Calculated properties

r2SCAN gives skutterudite Ru4CeAs12 (calculated at 300 K) a frequency below which phonons contribute 50% of κL in 100 nm grains of 101 cm-1 and a frequency below which phonons contribute 90% of κL in 100 nm grains of 200 cm-1. r2SCAN gives CdSiN2 (space group Pna21, #33) (calculated at 300 K) a frequency below which phonons contribute 50% of κL in 100 nm grains of 82 cm-1 and a frequency below which phonons contribute 90% of κL in 100 nm grains of 372 cm-1. r2SCAN+U gives NiBa2O4 (space group I4/mmm, #139) (calculated at 300 K) a frequency below which phonons contribute 50% of κL in 100 nm grains of 78 cm-1 and a frequency below which phonons contribute 90% of κL in 100 nm grains of 232 cm-1. r2SCAN+rVV10 predicts that MnCu2SiTe4 (space group I-42m, #121) (calculated at 600 K) has a frequency below which phonons contribute 50% of κL in 100 nm grains of 38 cm-1 and a frequency below which phonons contribute 90% of κL in 100 nm grains of 92 cm-1. r2SCAN gives CaSF (space group Cmce, #64) (calculated at 300 K) a frequency below which phonons contribute 50% of κL in 100 nm grains of 102 cm-1 and a frequency below which phonons contribute 90% of κL in 100 nm grains of 211 cm-1. r2SCAN gives Be2KB3O7 (space group C2/c, #15) (calculated at 300 K) a frequency below which phonons contribute 50% of κL in 100 nm grains of 106 cm-1 and a frequency below which phonons contribute 90% of κL in 100 nm grains of 511 cm-1. r2SCAN+rVV10 predicts that Mo2TeSe3 (space group P-6m2, #187) (calculated at 600 K) has a frequency below which phonons contribute 50% of κL in 100 nm grains of 78 cm-1 and a frequency below which phonons contribute 90% of κL in 100 nm grains of 131 cm-1. r2SCAN+rVV10 predicts that BiZnSr2As (space group Cmc21, #36) (calculated at 600 K) has a frequency below which phonons contribute 50% of κL in 100 nm grains of 38 cm-1 and a frequency below which phonons contribute 90% of κL in 100 nm grains of 107 cm-1. r2SCAN gives potassium nickel(IV) periodate (KNiIO6) (space group P312, #149) (calculated at 600 K) a frequency below which phonons contribute 50% of κL in 100 nm grains of 92 cm-1 and a frequency below which phonons contribute 90% of κL in 100 nm grains of 321 cm-1. r2SCAN+U predicts that ZnCoCr4O8 (space group F-43m) (at 600 K) has a frequency below which phonons contribute 50% of κL in 100 nm grains of 110 cm-1 and a frequency below which phonons contribute 90% of κL in 100 nm grains of 273 cm-1. r2SCAN gives scandium tellurite (Sc2(TeO3)3) (space group P63/m, #176) (calculated at 600 K) a frequency below which phonons contribute 50% of κL in 100 nm grains of 33 cm-1 and a frequency below which phonons contribute 90% of κL in 100 nm grains of 193 cm-1. r2SCAN predicts that AgSbO3 (space group C2/m) (at 300 K) has a frequency below which phonons contribute 50% of κL in 100 nm grains of 80 cm-1 and a frequency below which phonons contribute 90% of κL in 100 nm grains of 340 cm-1. r2SCAN+rVV10 gives TmCsS2 (space group R-3m, #166) (calculated at 300 K) a frequency below which phonons contribute 50% of κL in 100 nm grains of 60 cm-1 and a frequency below which phonons contribute 90% of κL in 100 nm grains of 116 cm-1. r2SCAN gives CdZn4Se4S (space group Imm2) (at 300 K) a frequency below which phonons contribute 50% of κL in 100 nm grains of 53 cm-1 and a frequency below which phonons contribute 90% of κL in 100 nm grains of 116 cm-1. r2SCAN+rVV10 predicts that LuOBr (space group P4/nmm) (at 300 K) has a frequency below which phonons contribute 50% of κL in 100 nm grains of 90 cm-1 and a frequency below which phonons contribute 90% of κL in 100 nm grains of 469 cm-1. r2SCAN predicts that SrBe2N2 (space group I4/mcm) (at 600 K) has a frequency below which phonons contribute 50% of κL in 100 nm grains of 333 cm-1 and a frequency below which phonons contribute 90% of κL in 100 nm grains of 594 cm-1. r2SCAN gives β-zinc orthoarsenite (calculated at 600 K) a frequency below which phonons contribute 50% of κL in 100 nm grains of 38 cm-1 and a frequency below which phonons contribute 90% of κL in 100 nm grains of 134 cm-1. r2SCAN+U predicts that VCr2O5 (space group I41/amd, #141) (calculated at 300 K) has a frequency below which phonons contribute 50% of κL in 100 nm grains of 129 cm-1 and a frequency below which phonons contribute 90% of κL in 100 nm grains of 308 cm-1. r2SCAN+U gives InFeTeO6 (space group P42nm, #102) (calculated at 300 K) a frequency below which phonons contribute 50% of κL in 100 nm grains of 100 cm-1 and a frequency below which phonons contribute 90% of κL in 100 nm grains of 217 cm-1. r2SCAN+U predicts that NiBa4O6 (space group R-3c, #167) (calculated at 300 K) has a frequency below which phonons contribute 50% of κL in 100 nm grains of 60 cm-1 and a frequency below which phonons contribute 90% of κL in 100 nm grains of 219 cm-1. r2SCAN predicts that Zn2Sn3O8 (space group C2/m) (at 600 K) has a frequency below which phonons contribute 50% of κL in 100 nm grains of 72 cm-1 and a frequency below which phonons contribute 90% of κL in 100 nm grains of 193 cm-1. r2SCAN+rVV10 gives Ca4Bi2Te (space group I-42d) (at 300 K) a frequency below which phonons contribute 50% of κL in 100 nm grains of 39 cm-1 and a frequency below which phonons contribute 90% of κL in 100 nm grains of 78 cm-1. r2SCAN gives TiRhBiO6 (space group P312, #149) (calculated at 600 K) a frequency below which phonons contribute 50% of κL in 100 nm grains of 70 cm-1 and a frequency below which phonons contribute 90% of κL in 100 nm grains of 187 cm-1. r2SCAN+rVV10 gives CdY2S4 thiospinel (calculated at 600 K) a frequency below which phonons contribute 50% of κL in 100 nm grains of 47 cm-1 and a frequency below which phonons contribute 90% of κL in 100 nm grains of 146 cm-1. r2SCAN gives ZrPdBa2O6 (space group Fm-3m, #225) (calculated at 300 K) a frequency below which phonons contribute 50% of κL in 100 nm grains of 122 cm-1 and a frequency below which phonons contribute 90% of κL in 100 nm grains of 307 cm-1. r2SCAN gives strontium orthostannate (Sr2SnO4) (space group P42/ncm, #138) (calculated at 300 K) a frequency below which phonons contribute 50% of κL in 100 nm grains of 90 cm-1 and a frequency below which phonons contribute 90% of κL in 100 nm grains of 386 cm-1. r2SCAN gives α-PtNa2O3 (calculated at 600 K) a frequency below which phonons contribute 50% of κL in 100 nm grains of 90 cm-1 and a frequency below which phonons contribute 90% of κL in 100 nm grains of 189 cm-1. r2SCAN+rVV10 predicts that HfBa4S6 (space group R-3c, #167) (calculated at 600 K) has a frequency below which phonons contribute 50% of κL in 100 nm grains of 41 cm-1 and a frequency below which phonons contribute 90% of κL in 100 nm grains of 104 cm-1. r2SCAN predicts that NdPO4 (space group P21/c) (at 600 K) has a frequency below which phonons contribute 50% of κL in 100 nm grains of 70 cm-1 and a frequency below which phonons contribute 90% of κL in 100 nm grains of 487 cm-1. r2SCAN predicts that dolomite-type SrSnB2O6 (calculated at 300 K) has a frequency below which phonons contribute 50% of κL in 100 nm grains of 84 cm-1 and a frequency below which phonons contribute 90% of κL in 100 nm grains of 189 cm-1. r2SCAN predicts that GaBiTeO6 (space group P312, #149) (calculated at 300 K) has a frequency below which phonons contribute 50% of κL in 100 nm grains of 80 cm-1 and a frequency below which phonons contribute 90% of κL in 100 nm grains of 315 cm-1. r2SCAN+rVV10 predicts that Ba2OTe (space group Cmcm, #63) (calculated at 300 K) has a frequency below which phonons contribute 50% of κL in 100 nm grains of 57 cm-1 and a frequency below which phonons contribute 90% of κL in 100 nm grains of 259 cm-1.